First-principles data

Within DFT-PBE, Pt1 Yb2 (Fddd) is found to have a total spin moment per formula unit of 0.00 μB.
Fe2 Ni3 (Cmmm) was studied in DFT-r2SCAN, where its total spin moment per formula unit equals 7.94 μB.
Within DFT-r2SCAN, P1 Rh3 Sc1 (I4mm) is found to have a total spin moment per formula unit of 0.00 μB.
Mn2TiO6 (P1) was studied in r²SCAN+U (remark: the magnetic order is undecided), where its total spin moment per formula unit equals 4.00 μB.
Within DFT-r2SCAN, Cs2 F6 Mn1 Zn1 (Fm-3m) is found to have a total spin moment per formula unit of 0.00 μB.
Within DFT-r2SCAN, Ag2 Cd1 S4 Si1 (P2_1/c) is found to have a total spin moment per formula unit of 0.00 μB.
Br1 Cl4 Cs1 Sn2 (I4/mcm) was studied in r²SCAN+rVV10, where its total spin moment per formula unit equals 0.00 μB.
Al3 Te6 Y1 (P2/m) was studied in r²SCAN+rVV10, where its total spin moment per formula unit equals 0.00 μB.
Ga1 In1 Se1 Te1 (Pnma) was studied in DFT-r2SCAN, where its total spin moment per formula unit equals 0.00 μB.
Within DFT-r2SCAN, Ag1 O2 Pt1 (P2/m) is found to have a total spin moment per formula unit of 0.00 μB.
Within revTPSS, zinc-blende manganous sulfide (remark: in its own antiferromagnetic order) is found to have a total spin moment per formula unit of 0.00 μB.
Within DFT-r2SCAN, Dy1 O4 Pa1 (P4/mmm) (remark: 4f moments left out) is found to have a total spin moment per formula unit of 0.00 μB.
Within DFT-r2SCAN, Br1 Eu2 H3 (P-3m1) (remark: the magnetic order is undecided) is found to have a total spin moment per formula unit of 14.00 μB.
Fe1 Mo1 P1 (Pnma) was studied in DFT-r2SCAN (remark: the magnetic order is undecided), where its total spin moment per formula unit equals 0.00 μB.
Co2 Cu3 Pt3 (Pm) was studied in DFT-HSE06 (remark: another spin order may be lower), where its total spin moment per formula unit equals 4.72 μB.
Bi1 Ge1 Tb1 (Cmcm) was studied in DFT-PBEsol (remark: other calculations of this phase find no net moment), where its total spin moment per formula unit equals 5.84 μB.
Within DFT-PBEsol, L10 TaIr is found to have a total spin moment per formula unit of 0.00 μB.
Within r²SCAN+rVV10, rock-salt LaP (Fm-3m) is found to have a total spin moment per formula unit of 0.00 μB.
gadolinium copper oxide (Gd2CuO4) (I4/mmm) was studied in DFT-r2SCAN (remark: other calculations of this phase find no net moment), where its total spin moment per formula unit equals 13.99 μB.
Within PBE+U, Al1 Bi1 Fe2 O6 (R3) is found to have a total spin moment per formula unit of 0.00 μB.
Within DFT-r2SCAN, La1 O4 Sr1 (Cm) is found to have a total spin moment per formula unit of 1.00 μB.
I1 Nb1 S1 (F-43m) was studied in r²SCAN+rVV10, where its total spin moment per formula unit equals 0.50 μB.
Within DFT-r2SCAN, Pd3 Sc5 (P6_3/mcm) is found to have a total spin moment per formula unit of 0.00 μB.
Within DFT-r2SCAN, C7 Hf3 W4 (P6_3/mmc) is found to have a total spin moment per formula unit of 0.00 μB.